Simulation summary

Task: estimate the LDA result for PbSiO3 in Pmmn (on the lattice of PbCO3) (remark: doubtful).
Answer: me* 0.84 m_0

Q: What does r2SCAN give for O4PuTh in R-3m, rhombohedral?
A: The me* is 7.60 m_0.

Task: estimate the r2SCAN+rVV10 result for C4H6ClN3O4 in P21/c, monoclinic.
Answer: me* 4.00 m_0

Task: estimate the WC result for AsBN4Si in R3, rhombohedral.
Answer: me* 0.90 m_0

Task: estimate the r2SCAN result for TlYHgF6 in P312.
Answer: me* 1.20 m_0

Task: estimate the HSE06+D3(BJ) result for Hf3PtS7Se in P3m1.
Answer: me* 0.52 m_0

Task: estimate the PBEsol result for PbZn5Se2Te4 in P3m1 (on the lattice of HgZn5Se2Te4).
Answer: me* 0.59 m_0

Q: What does r2SCAN+U give for O5SiV2 in Fddd, orthorhombic?
A: The me* is 16.00 m_0.

Task: estimate the r2SCAN result for Na2SCl4IBr in I4 (remark: doubtful).
Answer: me* 0.37 m_0

Q: What does r2SCAN+rVV10 give for ordered Ba0.5Sr0.5S in P63/mmc, hexagonal?
A: The me* is 0.58 m_0.

Task: estimate the r2SCAN+rVV10 result for Br4C6NaO2 in P21/c, monoclinic.
Answer: me* 5.10 m_0

Task: estimate the WC result for Ga3PAsSb in Cmc21 (remark: doubtful: the gap is so narrow that the bands may be inverted).
Answer: me* 0.04 m_0

Task: estimate the r2SCAN result for IKO6Sr2 in P21/c, monoclinic.
Answer: me* 0.68 m_0

Q: What does PBEsol give for HgMg7S6Se2 in P3m1, trigonal?
A: The me* is 0.25 m_0.

Q: What does HSE06 give for Al4AsGa2Sb5 in P3m1, trigonal?
A: The me* is 0.11 m_0.

Q: What does r2SCAN+U+rVV10 give for CsCoSbCl6 in P312?
A: The me* is 29.00 m_0.